Calculated properties

F-43m AgI(110) on P-4m2 HgCdTe2(112) [zincblende (110)], fit 3 / HSE06 (remark: not checked against measurements) / valence offset (film less substrate) -0.35 eV / conduction offset (film less substrate) 1.47 eV
BaWO₄(101)/HfO₂(010) [Pbca] / r2SCAN+rVV10 / work of separation 1.20 J/m² / shortest distance across 2.03 Å / interface dipole -2.85 eV
orthorhombic Sr₂Au₃As (space group Fmmm) / r²SCAN / nearest neighbours (Au–As) 2.59 Å / nearest neighbours (Sr–Au) 3.33 Å
tetragonal TiCuP₂ (space group P4/nmm) / r²SCAN / elastic constant (C11) 243 GPa / elastic constant (C12) 89.8 GPa / elastic constant (C13) 90.4 GPa / elastic constant (C33) 213 GPa / elastic constant (C44) 67.1 GPa / elastic constant (C66) 83.0 GPa
triclinic RbC₂N₇O₆ (space group P1̄) / HSE06 / computed band gap 3.90 eV
tetragonal CuMg₂InS₄ (space group I4̄2m) / r²SCAN / field gradient Vzz (S) 7.48 ×10²¹ V/m² / field gradient's asymmetry (S) 0.27 / quadrupole coupling size (S) 12.6 MHz / highest NQR line (S) 6.35 MHz
amorphous Si73Al17Ti10 oxynitride with 33% N / a learned potential / density 2.704 g/cm³ / number density 78.125 atoms/nm³ / mean coordination of the cations 4.098
Heusler MnCo₂Sb / TM / energy of formation -0.26 eV per atom
monoclinic Fr₃UF₇ (space group Cm) / r2SCAN+U / sizes of spin moments (with spin-orbit coupling, U) 1.57 μB / net spin moment (with spin-orbit coupling) 1.90 μB per formula unit
triclinic SiAsS (space group P1̄) / r2SCAN+rVV10 / shear modulus 13.5 GPa / Young's modulus 34.1 GPa / Poisson ratio 0.26 / density 3.22 g/cm³ / hydrostatic bulk modulus 18.6 GPa / universal anisotropy index 12
tetragonal YTi₂TaO₈ (space group I4̄m2) / PET-OMat-S+D3(BJ) (machine-learned potential) / volume 12.5 Å³ per atom
monoclinic C₁₆H₁₂O₃ (space group P2₁) / r2SCAN+rVV10 shifted to the HSE06 gap / computed onset above band gap 0.01 eV / onset of direct absorption at 10 per μm 2.63 eV / direct absorption at 589 nm 0.00 per μm / efficiency of an ideal solar cell 0.5 μm thick by direct absorption 12.7 %